According to AFQMC on cohesion (against r²SCAN+rVV10), cubic Li2BeF4 (space group No. 227) has a correction by AFQMC to the cohesive energy of -0.06 eV per atom.

At the AFQMC on cohesion (against r²SCAN+rVV10) level, rock-salt BaTe (space group No. 225) shows a correction by AFQMC to the cohesive energy of -0.25 eV per atom.

At the AFQMC on cohesion (against r²SCAN) level, monoclinic ordered ZnSiAs0.5P1.5 (space group No. 5) shows a correction by AFQMC to the cohesive energy of 0.05 eV per atom.

At the AFQMC on cohesion (against r²SCAN) level, orthorhombic CaB2C6 (space group No. 42) shows a correction by AFQMC to the cohesive energy of -0.16 eV per atom.

According to AFQMC on cohesion (against r²SCAN+rVV10), monoclinic SiS (space group No. 15) has a correction by AFQMC to the cohesive energy of -0.01 eV per atom.